Computed values

BaSrO2 in R-3m, La on Sr's site, in the growth that favours it most
functional: r2SCAN with HSE06 band edges
formation energy with Fermi level at valence band top (charge +1): -3.85 eV
formation energy with Fermi level at valence band top (charge 0): 0.14 eV

FeSi2 in Cmce
functional: vdW-DF2
net moment: 0.00 μB/atom

In7GaSn4 in #12
functional: r2SCAN
permittivity at 633 nm (ε1): -31
permittivity at 633 nm (ε2): 22

Au3NbTe2Se2 in Cmm2, electrons
functional: r2SCAN + spin-orbit coupling
remark: The undoped crystal's own electrons and holes change the coefficient by 10 μV/K or more up to 10¹⁸ per cm³ at 900 K, and the second set's often at heavier doping and lower temperature too. Those values hang on the gap, and on giving electrons and holes the same relaxation time. r2SCAN usually makes a gap too narrow. HSE06 gives these bands a gap of 1.46 eV
Seebeck coefficient at 900 K (doping 1e+18 per cm³): -549 μV/K
Seebeck coefficient at 900 K (doping 1e+19 per cm³): -535 μV/K
Seebeck coefficient at 900 K (doping 1e+20 per cm³): -344 μV/K
Seebeck coefficient at 900 K (doping 1e+21 per cm³): -168 μV/K

ScIr4Zn8 in #139
functional: r2SCAN
resistivity times mean free path along worst axis: 15.7 ×10⁻¹⁶ Ω m²

FeNiPd4 in #65
functional: r2SCAN + spin-orbit coupling
spin magnetisation: 0.79 T

MoFe4Pt5 in #123
functional: r2SCAN
states at the Fermi level: 0.58 per eV per atom

Ir8Li3ZnGe4 in I4/mmm
functional: LDA
density of states within about 0.4 eV of the Fermi level: 0.242 states/eV per atom

V5Ge3 in #140
functional: r2SCAN
shear modulus: 113 GPa
Young's modulus: 269 GPa
Poisson ratio: 0.19
density: 7.09 g/cm³
hydrostatic bulk modulus: 143 GPa
universal anisotropy index: 0.13

BaCa2Zn in #123
functional: r2SCAN
volume: 37.5 Å³/atom

Na2SrThS4 in #10
functional: HSE06
calculated least direct gap: 3.25 eV
calculated band gap with spin-orbit coupling: 3.20 eV
calculated least direct gap with spin-orbit coupling: 3.23 eV

Y3CuTe5 in #8
functional: r2SCAN
energy of formation: -1.40 eV/atom

RbNa2NpCl6 in #146
functional: r2SCAN+U
net moment: 0.40 μB/atom

wurtzite GaN in P63mc, C on N's site next to a vacancy of Ga
functional: HSE06
remark: C_N–v_Ga(+2) can rearrange into a lower defect; C_N–v_Ga can rearrange into a lower defect
net spin moment (charge +2): 0 μB

Ba3Ti2O7 in #139
functional: r2SCAN shifted to the HSE06 gap
refractive index at long wavelengths: 2.18
electronic permittivity: 4.76
refractive index at 589 nm: 2.26
birefringence at long wavelengths: 0.041
birefringence at 589 nm: 0.043
Abbe number: 20

gamma-GaSe in #160
functional: r2SCAN+rVV10 and r2SCAN
mean longitudinal polar phonon: 31 meV